Calculated properties

When LaY2Ag3F12 in P3 is calculated with r²SCAN, the cell volume V (Z = 1) is 241.9 Å³.

We ran r2SCAN+rVV10 on CsZnPSe4 in I222 and found that its cell volume V (Z = 2) is 456.5 Å³.

When elpasolite-type K₂NaGaF₆ is calculated with r2SCAN+rVV10, the cell volume V (40 atoms) is 543.6 Å³.

We ran r²SCAN on monoclinic GaB₃P₄ in Cm, No. 8 and found that its cell volume V (16 atoms) is 217.3 Å³.

We ran LDA on orthorhombic HgCdSSe in Pmm2, No. 25 and found that its cell volume V is 103.3 Å³ and its number of atoms in the cell is 4.

When CoNi5 in P4/mmm is calculated with HSEsol, the cell volume V is 63.45 Å³ and the number of formula units Z is 1.

We ran r²SCAN on orthorhombic RbAgHfF₆ in Cmcm, No. 63 and found that its cell volume V is 578.2 Å³ and its number of atoms in the cell is 36.

We ran PBE on orthorhombic Na₂NiO₂ in Cmc2₁, No. 36 and found that its cell volume V (Z = 4) is 244.0 Å³ and its volume per atom is 12.20 Å³.

When tetragonal Bi₂TaOsO₈ in I4̄, No. 82 is calculated with PBE, the cell volume V (24 atoms) is 333.7 Å³.

We ran optPBE-vdW on PoTeSe4 in C2 and found that its cell volume V (Z = 4) is 722.3 Å³.

When orthorhombic In₂TeS in Ima2, No. 46 is calculated with PBEsol, the cell volume V (16 atoms) is 443.5 Å³ and the volume per atom is 27.72 Å³.

When NaLiNb2O6 in R3 is calculated with PBE, the cell volume V (hexagonal axes) is 352.7 Å³ and the number of atoms in the cell is 30.